Computed values

## wurtzite mercury(II) selenide
PET-OMAD-S (machine-learned potential) results
volume of the unit cell: 115.3 Å³
number of formula units Z: 2

## BiInTe3 (space group P21/m)
r2SCAN+rVV10 results
volume of the unit cell (Z = 2): 390.5 Å³
volume per atom: 39.05 Å³

## Al2GaYN4 (space group Pmm2, No. 25)
r2SCAN+D3(BJ)-ATM results
volume of the unit cell: 97.81 Å³
number of atoms in the cell: 8

## Cr3Sn (space group Pm-3n)
LDA results
volume of the unit cell: 103.5 Å³
number of atoms in the cell: 8

## BiBa2SbSe5 (space group Cmc21, No. 36)
r2SCAN+rVV10 results
volume of the unit cell: 1117 Å³
number of formula units Z: 4

## MoTa2Hf (space group P4/mmm, No. 123)
PBEsol results
volume of the unit cell: 71.55 Å³
number of atoms in the cell: 4

## In3TlSc4Se8 (space group R-3m, No. 166)
PBEsol results
volume of the unit cell (hexagonal axes): 1172 Å³
number of formula units Z: 3
volume per atom: 24.41 Å³

## HgMgSe2 (space group C2/c, No. 15)
MACE-MPA-0+D3(BJ) (machine-learned potential) results
volume of the unit cell: 392.7 Å³
number of formula units Z: 4
volume per atom: 24.55 Å³